According to r²SCAN, TiRhZn in Cmcm, No. 63 has an elastic modulus c44 of 70.3 GPa, an elastic modulus c55 of 92.6 GPa and an elastic modulus c66 of 53.1 GPa. According to r²SCAN+rVV10, Al(OH)2I·2H2O in C2/c, No. 15 has an elastic modulus c46 of -2.2 GPa. At the r²SCAN level, Ca4Ni4Ge3 in Cmcm, No. 63 shows an elastic modulus c44 of 19.7 GPa, an elastic modulus c55 of 53.7 GPa and an elastic modulus c66 of 25.4 GPa. According to r²SCAN, Sc4CuAg3 in P4/mmm, No. 123 has an elastic modulus c11 of 123 GPa, an elastic modulus c12 of 71.8 GPa, an elastic modulus c13 of 75.5 GPa, an elastic modulus c33 of 122 GPa, an elastic modulus c44 of 49.4 GPa and an elastic modulus c66 of 44.6 GPa.